Compound	Symmetry	Case	Theory	Electronic heat capacity coefficient γ [mJ/(mol K²)]
Ru4PtGa5	P4/mmm	-	PBEsol+DMFT	23.76
Ru-Co-Ni compound Ru₄CoNi₃	Imm2	-	PBEsol+DMFT	37.952
TiWIrAl3	Amm2	-	PBEsol+DMFT	8.136
gadolinium ruthenium silicide GdRuSi	P4/nmm	-	PBEsol+DMFT	4.794
copper nickel tin antimonide Cu₄Ni₂Sn₃Sb₃	R32	-	PBEsol+DMFT	12.76
zirconium nickel germanide ZrNiGe	P4/nmm	at 5 GPa	PBEsol+DMFT	4.989
CrMoPt4	P4/mmm	-	PBEsol+DMFT	21.744
Ta-Co-Al-Ga compound Ta₂Co₁₂AlGa	I4/mmm	-	PBEsol+DMFT	120.16
manganese zinc gallium carbide Mn₄ZnGaC₂	P6̄m2	-	PBEsol+DMFT	122.56
Rh-Cu-Al compound Rh₂CuAl₃	Cmmm	-	PBEsol+DMFT	5.478
NiSiP	F4̄3m	-	PBEsol+DMFT	4.050
Y-Ti-Co compound YTi₂Co₃	P4/mmm	-	PBEsol+DMFT	19.506